Task: estimate the PBEsol result for Nb4SiBi2 (I4/mcm).
Answer: volume of the unit cell (Z = 4) 543.8 Å³

Task: estimate the r2SCAN+U+rVV10 result for tetragonal PdMnCs2Cl6 (#123).
Answer: cell volume V (20 atoms) 511.2 Å³

Task: estimate the rev-vdW-DF2 result for trigonal In4B2N3P3 (#156).
Answer: volume of the conventional unit cell (12 atoms) 191.8 Å³

Task: estimate the PBEsol result for Sr2AlGa3S4Se4 (Pm).
Answer: volume of the unit cell (14 atoms) 343.9 Å³